crystal & symmetry & functional & result \\
\hline
SrMgS$_2$ & R$\bar{3}$m & PET-MAD-S 1.6 (machine-learned potential) & unit cell volume (hexagonal axes) 267.1 Å³; number of formula units Z 3; volume per atom 22.25 Å³ \\
MnPd6In & Cmmm & MACE-MPA-0 (machine-learned potential) & unit cell volume (32 atoms) 510.6 Å³ \\